Calculated properties

Calculations on NiScF₆ (R3̄, no. 148) with r²SCAN+U yield a number of 3d electrons per nickel atom in filled states of 7.6, an occupied Ni 3d band center relative to the valence band maximum of -4.12 eV, a number of 3d electrons per scandium atom in filled states of 1.0, an occupied Sc 3d band center relative to the valence band maximum of -2.19 eV, a number of 2p electrons per fluorine atom in filled states of 5.6 and an occupied F 2p band center relative to the valence band maximum of -1.56 eV.